Calculated properties

Task: estimate the PET-MAD, anharmonic (SCPH), at 300 K, on a structure that the potential relaxed and DFT didn't result for CsIn2SbAs (Pmmn) (temperature: 300).
Answer: mean atomic volume at 300 K by SCPH with a machine-learned force field (MLFF) 35.55 Å³/atom and MLP-based SCPH phonon entropy S_ph at 300 K 253.5 J/(mol K)

Q: What does PET-MAD, anharmonic (SCPH), at 300 K, on a structure that the potential relaxed and DFT didn't give for Ti2Zr (C2/m, monoclinic) (temperature: 300)?
A: The mean atomic volume at 300 K by SCPH with a machine-learned force field (MLFF) is 19.64 Å³/atom and the MLP-based SCPH phonon entropy S_ph at 300 K is 106.8 J/(mol K).